DFT results

We ran r2SCAN shifted to the HSE06 gap on tetragonal GdLuCu2O2S2 (space group P4mm) and found that its no(589 nm) is 2.72 and its index of refraction along c at a wavelength of 589 nm is 2.58.
When rhombohedral sodium gold iodide (NaAuI2) (space group R-3m) is calculated with r2SCAN+rVV10 shifted to the HSE06 gap, the no(589 nm) is 1.82 and the index of refraction along c at a wavelength of 589 nm is 2.26.
We ran r2SCAN+rVV10 shifted to the HSE06 gap on BaAgTaS4 (space group P21/m) and found that its real part of the refractive index for E ∥ b at 589 nm is 2.53, its refractive index at 589 nm at 23° to the c axis is 2.60 and its 589 nm refractive index along an indicatrix axis inclined at 38° to a is 2.68.
When orthorhombic strontium hafnium fluoride (SrHfF6) (space group Cmme) is calculated with r2SCAN shifted to the HSE06 gap, the na(589 nm) is 1.52, the real part of the refractive index for E ∥ b at 589 nm is 1.54 and the index of refraction along c at a wavelength of 589 nm is 1.53.
When CaGdAgS3 (space group C2/m) is calculated with r2SCAN shifted to the HSE06 gap, the 589 nm refractive index along an indicatrix axis inclined at 10° to a is 2.66, the refractive index at 589 nm at 24° to the c axis is 2.71 and the real part of the refractive index for E ∥ b at 589 nm is 2.71.
When orthorhombic barium cobalt nitride (Ba2Co3N2) (space group Cmce) is calculated with r2SCAN shifted to the HSE06 gap, the na(589 nm) is 2.44, the real part of the refractive index for E ∥ b at 589 nm is 3.02 and the index of refraction along c at a wavelength of 589 nm is 2.46.
We ran r2SCAN+rVV10 shifted to the HSE06 gap on monoclinic NbBrCl3 (space group C2/m) and found that its refractive index at 589 nm normal to the bc plane is 2.18, its index of refraction along c at a wavelength of 589 nm is 2.50 and its real part of the refractive index for E ∥ b at 589 nm is 2.67.
When RbHgMnBr5 (space group C2/c) is calculated with r2SCAN+U+rVV10 shifted to the HSE06 gap, the n (λ = 589 nm, E nearly ⊥ bc) is 1.98, the real part of the refractive index for E ∥ b at 589 nm is 2.03 and the refractive index at 589 nm at 5° to the c axis is 2.13.
When rhombohedral lead tin chloride (PbSnCl6) (space group R-3) is calculated with r2SCAN+rVV10 shifted to the HSE06 gap, the no(589 nm) is 2.06 and the index of refraction along c at a wavelength of 589 nm is 2.03.
We ran r2SCAN+rVV10 shifted to the HSE06 gap on monoclinic rubidium yttrium plutonium sulfide (Rb2Y2PuS6) (space group C2/m) and found that its refractive index at 589 nm nearly normal to the ab plane is 2.07, its 589 nm refractive index along an indicatrix axis inclined at 32° to a is 2.31 and its n (λ = 589 nm, E at 33° to b) is 2.37.
When triclinic SrAg2SiSeS3 (space group P1) is calculated with r2SCAN shifted to the HSE06 gap, the 589 nm refractive index along an indicatrix axis inclined at 45° to a is 2.45, the refractive index at 589 nm at 50° to the c axis is 2.61 and the n (λ = 589 nm, E at 56° to b) is 2.65.
When rhombohedral Ba2NiTe3O12 (space group R-3m) is calculated with r2SCAN+U shifted to the HSE06 gap, the no(589 nm) is 1.94 and the index of refraction along c at a wavelength of 589 nm is 2.01.
We ran r2SCAN+U shifted to the HSE06 gap on monoclinic magnesium vanadium oxide (MgV2O4) (space group C2/c) and found that its refractive index at 589 nm at 36° to the c axis is 2.07, its 589 nm refractive index along an indicatrix axis inclined at 40° to a is 2.28 and its n (λ = 589 nm, E at 38° to b) is 2.34.
We ran r2SCAN shifted to the HSE06 gap on Rb3NaPb4 (space group Cmcm) and found that its na(589 nm) is 2.84, its real part of the refractive index for E ∥ b at 589 nm is 4.45 and its index of refraction along c at a wavelength of 589 nm is 3.93.
When orthorhombic terbium molybdenum boride (TbMoB4) (space group Pbam) is calculated with r2SCAN shifted to the HSE06 gap, the na(589 nm) is 3.78, the real part of the refractive index for E ∥ b at 589 nm is 4.04 and the index of refraction along c at a wavelength of 589 nm is 3.83.
When triclinic TlRuBrCl6 (space group P1) is calculated with r2SCAN+rVV10 shifted to the HSE06 gap, the refractive index at 589 nm nearly normal to the ac plane is 2.05, the refractive index at 589 nm at 31° to the c axis is 2.11 and the 589 nm refractive index along an indicatrix axis inclined at 8° to a is 2.74.